Computed values

crystal & space group & functional & result \\
\hline
LuCuO2 & R-3m & r2SCAN meta-GGA & total magnetic moment per formula unit 0.00 μB \\
RuTaO$_{4}$ & #65 & LDA (VWN) & magnetic moment 0.71 μB per formula unit \\
weberite strontium pyroantimonate & - & r2SCAN meta-GGA & total moment μ$_{tot}$ 0.00 μB per formula unit \\
MgHg$_{2}$Se$_{3}$ & #44 & r2SCAN+rVV10 & net magnetic moment 0.00 μB/formula unit \\
CoNi$_{3}$ & #139 & HSE06 hybrid DFT & total magnetic moment 4.30 μB/formula unit \\
V$_{5}$Cr & #65 & r2SCAN meta-GGA & net moment m per formula unit 1.22 Bohr magnetons \\
Mn7InN2 & P4/mmm & r2SCAN meta-GGA & magnetic moment per formula unit 2.59 μB \\
Cr3Se4 & R-3 & r2SCAN meta-GGA & net magnetic moment 0.00 μB/formula unit \\
TlHgCl3 & Pnma & r2SCANh & total spin moment 0.00 μB/formula unit \\
SrB$_{3}$PO$_{8}$ & #19 & r2SCAN meta-GGA & magnetic moment per formula unit 0.00 μB \\
Y$_{7}$Cu$_{2}$Te$_{2}$ & #44 & r2SCAN meta-GGA & magnetic moment 0.00 μB/formula unit \\
hexagonal barium zirconium selenide & #194 & r2SCAN+D3 & magnetic moment 0.00 μB per formula unit \\